* TiRe3 in #123: r2SCAN density 16.98 g/cm³, energy above the convex hull of competing phases 85 meV atom⁻¹, E_coh 7.08 eV atom⁻¹, DOS at the Fermi level 0.53 per eV per atom
* glassy SnO2-Ga2O3-ZnO (molar ratio 70.8:12.4:16.9): r²SCAN+rVV10 (remark: a learned potential made the glass) density 6.264 g/cm³, E-modulus 121.824 GPa, average cation CN 5.470, mean bond distance 2.030 angstrom, formation energy -1.777 eV atom⁻¹
* Na2W2O7 in #36: r2SCAN density 6.32 g/cm³, energy above the convex hull of competing phases 9 meV atom⁻¹, E_coh 5.78 eV atom⁻¹
* Zn3Ru8Te19 in Pmn21: r²SCAN+rVV10 density 8.03 g/cm³, energy above the convex hull of competing phases 38 meV atom⁻¹, E_coh 3.94 eV atom⁻¹
* GaC in #2: r²SCAN+rVV10 density 4.87 g/cm³, energy above the convex hull of competing phases 32 meV atom⁻¹, E_coh 5.34 eV atom⁻¹, DOS at the Fermi level 0.10 per eV per atom
* defect chalcopyrite ZnGa2Te4 in #82: r2SCAN density 5.50 g/cm³, energy above the convex hull of competing phases -16 meV atom⁻¹, E_coh 2.78 eV atom⁻¹ [expt.: density 5.67 g/cm³ (defect chalcopyrite, structure assignment uncertain)]
* ordered Hf0.25Zr0.75 in #194: r2SCAN density 8.10 g/cm³, energy above the convex hull of competing phases 34 meV atom⁻¹, E_coh 5.85 eV atom⁻¹, DOS at the Fermi level 0.70 per eV per atom
* ZnRh2SiS6 in #137: r²SCAN+rVV10 density 4.59 g/cm³, energy above the convex hull of competing phases 95 meV atom⁻¹, E_coh 4.31 eV atom⁻¹